Task: estimate the DFT (LDA) result for zinc-blende AlAs (space group F-43m).
Answer: calculated lowest direct bandgap 1.782 eV
Measurements on it find a smallest direct gap of 3.01 eV (300 K).

Task: estimate the r2SCAN+D3(BJ)-ATM result for IrAgS₂ (space group R3m) (on the lattice of KIrS2).
Answer: calculated lowest direct bandgap 0.560 eV

Task: estimate the DFT-HSE06 result for BiCuS₂(010) surface (space group Fdd2) (9.7 Å film) (remark: doubtful: the cells may differ in a second way, such as a distortion that only some of them made, so their differences needn't come from the stated change).
Answer: calculated lowest direct bandgap 1.982 eV
Experimentally, bulk BiCuS2 (Pnma) has a band gap of 1.65 eV.

Q: What does B3PW91 give for indium(III) telluride (space group P2₁/m)?
A: The calculated lowest direct bandgap is 1.278 eV.
As measured, In2Te3 (F-43m) has a smallest direct gap of 1.14 eV (298 K).